Calculated properties

We ran r2SCAN on La2Ni7P4 in Pmn2_1 and found that its nearest neighbours (Ni–P) is 2.14 Å and its nearest neighbours (La–P) is 3.00 Å.